When LaPt2GeSb [P4/nmm] is calculated with DFT (PBEsol), the unit cell volume (Z = 2) is 206.0 Å³.